First-principles data

With r2SCAN, we obtain for In₆PtRh₅ (space group Cmmm) a unit-cell volume of 399.6 Å³, a number of atoms in the cell of 24 and a volume per atom of 16.65 Å³.
With r2SCAN, we obtain for NbGaF₆ (space group R3̄) a unit-cell volume (hexagonal axes, 24 atoms) of 421.9 Å³.
With HSE06, we obtain for MnCoPbF₆ (space group P312) a unit-cell volume of 137.5 Å³, a number of formula units Z of 1 and a volume per atom of 15.28 Å³.
Calculations on Be₂SrF₆ (space group I4/mcm) with PBE yield a unit-cell volume of 460.1 Å³ and a number of atoms in the cell of 36.
Calculations on CuYSi (space group P6̄m2) with OFR2 (remark: doubtful: it relaxed to a cell whose proportions differ from the given one's by over 8%) yield a unit-cell volume (Z = 1) of 55.34 Å³ and a volume per atom of 18.45 Å³.
Calculations on In₂TeSe (space group R3m) with rev-vdW-DF2 yield a unit-cell volume (hexagonal axes, 12 atoms) of 395.9 Å³.
Calculations on Zn₂TaTi₃ (space group Pmmm) with r2SCAN yield a unit-cell volume (Z = 1) of 96.90 Å³.
Calculations on InScS₂ (space group P6₃/mmc) with r²SCAN+rVV10 yield a unit-cell volume of 177.0 Å³, a number of formula units Z of 2 and a volume per atom of 22.13 Å³.